DFT results

At the r2SCAN + spin-orbit coupling level, barium hexafluoroiridate(IV) in R3̄ shows a MAE per unit volume of -13.5 MJ/m³, an E_MAE of -11 meV per magnetic atom and a spin-only saturation magnetization μ₀M_s of 0.09 T.
At the r2SCAN + spin-orbit coupling level, CdI2-type vanadium(II) chloride in P3̄m1 shows a MAE per unit volume of 0.034 MJ/m³.
According to r2SCAN + spin-orbit coupling, Co₂RuIr₉ in P4/mmm has a MAE per unit volume of 0.95 MJ/m³ and an E_MAE of 0.49 meV per magnetic atom.
At the r2SCAN + spin-orbit coupling level, Ti₂Co₄GaGe in R3̄m shows a MAE per unit volume of -0.0052 MJ/m³, an E_MAE of -0.0008 meV per magnetic atom and a spin-only saturation magnetization μ₀M_s of 0.36 T.
According to r2SCAN + spin-orbit coupling, Ti₄Mn₃Rh in Pmmm has a MAE per unit volume of 0.17 MJ/m³, an E_MAE of 0.038 meV per magnetic atom and a spin-only saturation magnetization μ₀M_s of 0.17 T.
At the r2SCAN + spin-orbit coupling level, Fe₄Rh₃Pt₂ in C2/m shows a MAE per unit volume of 2.53 MJ/m³, an E_MAE of 0.49 meV per magnetic atom, an anisotropy field of 4.1 T, a magnetic hardness parameter of 1.15, a BH_max limit of 475 kJ/m³ and a spin-only saturation magnetization μ₀M_s of 1.55 T.
At the r2SCAN + spin-orbit coupling level, AgCrHfS₄ in Cm shows a MAE per unit volume of 0.016 MJ/m³ and an E_MAE of 0.014 meV per magnetic atom.
According to r2SCAN + spin-orbit coupling, TaMnRu₂ in Fm3̄m has a MAE per unit volume of -1.20 MJ/m³ and an E_MAE of -0.44 meV per magnetic atom.
At the r2SCAN + spin-orbit coupling level, Zn₃MnSe₄ in P4̄3m shows a MAE per unit volume of 0.026 MJ/m³ and an E_MAE of 0.031 meV per magnetic atom.
At the r2SCAN + spin-orbit coupling level, MnPd5Cu4 in P4/mmm shows a MAE per unit volume of -0.091 MJ/m³.
According to r2SCAN + spin-orbit coupling, VFeNi₂ in P4/mmm has a MAE per unit volume of -0.27 MJ/m³, an E_MAE of -0.039 meV per magnetic atom and a spin-only saturation magnetization μ₀M_s of 0.22 T.
According to r2SCAN + spin-orbit coupling, InCrTeO6 in P-31c has a MAE per unit volume of 0.10 MJ/m³ and an E_MAE of 0.067 meV per magnetic atom.
According to r2SCAN + spin-orbit coupling, NiPt₂Ag in P4/mmm has a MAE per unit volume of -5.62 MJ/m³, an E_MAE of -2.1 meV per magnetic atom and a spin-only saturation magnetization μ₀M_s of 0.33 T.
According to r2SCAN + spin-orbit coupling, Mn₂Pt₅Zn in Pbam has a MAE per unit volume of 0.87 MJ/m³, an E_MAE of 0.32 meV per magnetic atom, an anisotropy field of 2.5 T, a magnetic hardness parameter of 1.19, a BH_max limit of 154 kJ/m³ and a spin-only saturation magnetization μ₀M_s of 0.88 T.
At the r2SCAN + spin-orbit coupling level, Mo₈Fe in I4/mmm shows a MAE per unit volume of 0.75 MJ/m³ and an E_MAE of 0.64 meV per magnetic atom.
According to r2SCAN + spin-orbit coupling, ZrMn₂GeC in Cmcm has a MAE per unit volume of 0.73 MJ/m³ and an E_MAE of 0.16 meV per magnetic atom.
At the r2SCAN + spin-orbit coupling level, MnPtZn₂ in Pmmn shows a MAE per unit volume of 1.22 MJ/m³ and an E_MAE of 0.43 meV per magnetic atom.
At the r2SCAN + spin-orbit coupling level, Hf₆Co₅Ir in Immm shows a MAE per unit volume of 0.66 MJ/m³, an anisotropy field of 4.8 T, a magnetic hardness parameter of 2.64, a BH_max limit of 24 kJ/m³ and a spin-only saturation magnetization μ₀M_s of 0.35 T.
At the r2SCAN + spin-orbit coupling level, ZrFeSi in Pnma shows a MAE per unit volume of 0.37 MJ/m³, an E_MAE of 0.11 meV per magnetic atom, an anisotropy field of 1.8 T, a magnetic hardness parameter of 1.33, a BH_max limit of 52 kJ/m³ and a spin-only saturation magnetization μ₀M_s of 0.51 T.
According to r2SCAN + spin-orbit coupling, MgFePt2 in P4/mmm has a MAE per unit volume of -2.64 MJ/m³.
At the r2SCAN + spin-orbit coupling level, K2Ce2MnSe6 in C2/m shows a MAE per unit volume of 0.042 MJ/m³, an E_MAE of 0.088 meV per magnetic atom and a spin-only saturation magnetization μ₀M_s of 0.17 T.
At the r2SCAN + spin-orbit coupling level, Zr₃VTe₈ in C2/m shows a MAE per unit volume of 0.0027 MJ/m³ and a spin-only saturation magnetization μ₀M_s of 0.05 T.
According to r2SCAN + spin-orbit coupling, CrTiN in P4/nmm has a MAE per unit volume of -0.16 MJ/m³ and an E_MAE of -0.032 meV per magnetic atom.
At the r2SCAN + spin-orbit coupling level, Cr₄Ir₅Zn in P4/mmm shows a MAE per unit volume of -13.5 MJ/m³ and an E_MAE of -2.9 meV per magnetic atom.